Computed values

r²SCAN run on GdNiBC (P4/nmm) finished: colour parameter L* = 75, a* (CIELAB colour) = -2, CIE b* = 3, C*ab = 3
rMGGAC run on hexagonal GaAlSe₂ (P6̄m2, no. 187) finished: calculated energy band gap = 1.93 eV
r²SCAN run on trigonal LaMgPd₂Zn₂ (P3̄m1, no. 164) finished: electronic density of states at the Fermi level N(EF) = 0.40 per eV per atom
r²SCAN run on orthorhombic Y₂FeIr₄B₄ (Fmmm, no. 69) finished: atomic volume = 13.2 A^3/atom
HSE06 run on rhombohedral ScSbTe₃ (R3m, no. 160) finished: calculated energy band gap = 1.12 eV
PBEsol run on tetragonal BaLa₂ZnS₅ (I4/mcm, no. 140) finished: calculated energy band gap = 1.30 eV
r²SCAN run on monoclinic RuAsSe (P2₁/c, no. 14) finished: energy separation between the two highest valence bands = 0.34 eV
HSE06 run on orthorhombic Sc₃Au₃ZnSn₂ (Amm2, no. 38) finished: mean density of states in a window of roughly ±0.4 eV centred on EF = 0.287 states/eV per atom
HSE06 run on rhombohedral DyCsSe₂ (R3̄m, no. 166), on the lattice of DyTlSe2 finished: total magnetic moment per atom = 1.25 μ_B/atom
r²SCAN run on rhombohedral NbMoCN (R3m, no. 160), at 2.5 GPa finished: mean density of states in a window of roughly ±0.2 eV centred on EF = 0.369 states/eV per atom, average Fermi velocity = 5.423 10⁵ m/s
r2SCAN+U run on spinel zinc cobaltite finished: per-axis rms displacement of Zn atoms from equilibrium at 0 K = 0.038 Å, per-axis rms displacement of Co atoms from equilibrium at 0 K = 0.032 Å, per-axis rms displacement of O atoms from equilibrium at 0 K = 0.047 Å
HSE06 run on PrCuPb (P63/mmc) finished: intrinsic Seebeck coefficient at 300 K with DOS scattering = 12 μV/K, intrinsic Seebeck coefficient at 600 K with DOS scattering = 14 μV/K, intrinsic Seebeck coefficient at 900 K with DOS scattering = 16 μV/K
a dielectric-dependent hybrid+SOC run on KTaO3/Ba0.5Pb0.5TiO3 on SrTiO3(001) (remark: this method failed a lab check: barrier for electrons) finished: conduction band step from the first layer to the second layer = -0.119 eV
HSE06 run on Na2CuCl4 (C2/m) finished: calculated Eg (direct) = 3.13 eV
HSE06 run on NaAg2Cl5 (Cmcm) finished: calculated Eg (direct) = 1.44 eV
r²SCAN run on monoclinic MgPd₆As₂ (C2/m, no. 12) finished: electronic density of states at the Fermi level N(EF) = 0.43 per eV per atom